First-principles data

DFT-r2SCAN gives Ti4Al2ON (P-3m1) an unscreened free-electron (Drude) plasma energy of 3.06 eV, an unscreened plasma energy (minimum over polarisation directions) of 2.21 eV, an energy of the lowest plasmon mode of 15.30 eV, a solar absorptance αs (opaque) of 46 %, a visible transmittance T_vis at a film thickness of 10 nm of 22 % and an energy width ΔE of the hyperbolic window of 0.00 eV.
DFT-HSE06 gives Ga2GeBr6Cl2 (P-3) a computed min. direct gap of 3.68 eV and a computed band gap including spin-orbit coupling of 3.60 eV.
r²SCAN+rVV10 predicts that Ca2 Sr1 Te3 (#71) has an average self-force constant of Sr of 74 N/m, an average self-force constant of Ca of 58 N/m and an average self-force constant of Te of 72 N/m.
DFT-r2SCAN predicts that Sn3 Zr1 (#63) has a CIELAB lightness L* of 83, a CIELAB a* (+ red, − green) of -1, a CIELAB b* (+ yellow, − blue) of 2 and a chroma in the CIE L*a*b* colour space of 2.
As measured, unstrained B1 N1 (cubic (zincblende), F-43m) has a band gap of 6.0 eV (indirect). WC predicts that B1 N1 (#216) (+2.25% shear, axes [110] and [001]) has a computed band gap of 4.28 eV.
DFT-PBEsol gives Br4 Fr3 K1 (#65) a conduction-band effective mass of 0.33 m0.
DFT-HSE06 gives Sr12Ti8O27 (P-1) a computed band gap of 0.73 eV.
r²SCAN+U gives calcite-type NiCO3 a root-mean-square displacement of Ni along one axis at 0 K of 0.039 Å, a root-mean-square displacement of C along one axis at 0 K of 0.047 Å and a root-mean-square displacement of O along one axis at 0 K of 0.053 Å.
HISS predicts that TaNiCu4 (F-43m) has a minimum optical phonon frequency ω_min at the Γ point (imaginary modes negative) of 80.00 cm^-1.
DFT-r2SCAN predicts that Cu1 Mg1 O7 P2 (#2) has an energy above the ground-state hull of 27 meV/atom, an atomization energy per atom of 5.21 eV per atom and a density ρ of 3.50 g/cc.
DFT-r2SCAN gives Mg2SbO2(AsO4) (Cmcm) a number of electrons in occupied 4p states per As atom of 1.2, a centroid of the occupied As 4p PDOS (E_VBM = 0) of -4.96 eV, a number of electrons in occupied 2p states per O atom of 5.2 and a centroid of the occupied O 2p PDOS (E_VBM = 0) of -2.77 eV.
DFT-r2SCAN gives ordered CrAs0.75P0.25 (#25) a C44 of 99.1 GPa, a C55 of 45.3 GPa and a C66 of 103 GPa.
DFT-r2SCAN gives Ba2Pd6GaP (R-3m) a C11 of 137 GPa, a C12 of 70.8 GPa, a C13 of 75.9 GPa, a C33 of 115 GPa, a C44 of 22.9 GPa and a C14 of -9.1 GPa.
DFT-HSE06 gives Li2CaMnI6 (R3) a computed band gap of 4.23 eV.
DFT-r2SCAN predicts that VIr (Cmcm) has an average QTAIM atomic volume of V of 9.0 Å3 and an average QTAIM atomic volume of Ir of 18.4 Å3.
DFT-HSE06 gives K3 Pu1 S6 Y2 (#12) a computed band gap of 2.48 eV.
DFT-r2SCAN predicts that Ag4 F2 O1 (#12) has an elastic shear modulus of 18.9 GPa, a modulus of elasticity in tension of 52.6 GPa, a Poisson's ratio of 0.39, a density ρ of 8.06 g/cc, a hydrostatic bulk modulus of 79.3 GPa and an elastic anisotropy index Aᵁ of 0.58.
r²SCAN + spin-orbit coupling predicts that holes in Ba2 O6 Se1 Sr1 (#225) has a Seebeck coefficient α for a doping density of 1e+18/cm³ at 900 K of 870 μV/K, a Seebeck coefficient α for a doping density of 1e+19/cm³ at 900 K of 671 μV/K, a Seebeck coefficient α for a doping density of 1e+20/cm³ at 900 K of 473 μV/K and a Seebeck coefficient α for a doping density of 1e+21/cm³ at 900 K of 274 μV/K.
r²SCAN+rVV10 predicts that Pmn21 Cu3AsS4(110) on Pmn21 AgCu2PS4(110) has an ideal work of separation of 0.79 J m-2, a minimum interfacial distance of 2.26 Å and an interface dipole Δ of 0.10 eV.
r²SCAN+rVV10 gives Hf6 N1 Zr3 (#36) a net magnetic moment μ of 0.00 Bohr magnetons per atom.
DFT-r2SCAN predicts that Al10 Mg1 O16 (#8) has a density ρ of 3.64 g/cc, a ΔE vs. competing phases of 72 meV/atom and an atomization energy per atom of 6.30 eV per atom.
DFT-HSE06 predicts that Cs1 O3 Rb1 Sn2 (#166) (+2.4% shear, axes [1-100] and [0001]) has a computed smallest valence-to-conduction band gap at the same k-point of 1.825 eV, a hole eff. mass (directional harmonic avg.) of 0.272 m0, a strain energy Es of 0.623 meV/atom and a σ_shear of 0.331 GPa.
DFT-r2SCAN predicts that Ni5PdPt6 (Cmmm) has a net magnetic moment μ of 0.59 Bohr magnetons per atom.
r²SCAN+rVV10 gives Ir1 Pd1 Te4 (#10) a Pd 4d contribution to N(EF) in states per eV per Pd atom of 0.16, an Ir 5d contribution to N(EF) in states per eV per Ir atom of 0.25, a Te 5s contribution to N(EF) in states per eV per Te atom of 0.016 and a Te 5p contribution to N(EF) in states per eV per Te atom of 0.35.